compound  space group  method  result
Fe5Y2B4  Fmmm, orthorhombic  r²SCAN  μ_0M 0.45 T; spin polarization at the Fermi level -12 %
C16H15NO8  P-1, triclinic  r²SCAN+rVV10  average volume of carbon atoms by Bader partitioning 8.9 Å³; average volume of hydrogen atoms by Bader partitioning 4.4 Å³; average volume of oxygen atoms by Bader partitioning 15.9 Å³; average volume of nitrogen atoms by Bader partitioning 14.1 Å³
ZrUBa2O6  C2/m, monoclinic  r²SCAN+U shifted to the HSE06 gap  calculated absorption onset relative to the band gap 0.06 eV; direct absorption onset at α = 10 μm⁻¹ 5.70 eV; linear absorption coefficient (direct transitions, 589 nm) 0.00 per μm; maximum theoretical PV efficiency for a 0.5-micrometer-thick absorber (direct absorption only) 12.6 %
C18H14ClN3O3  P-1, triclinic  r²SCAN+rVV10 shifted to the HSE06 gap  long-wavelength limit of the optical refractive index n_∞ 1.80; high-frequency relative permittivity 3.24; real part of the complex refractive index at 589 nm 1.85; long-wavelength refractive-index anisotropy 0.283; birefringence at 589 nm 0.319; V-number 22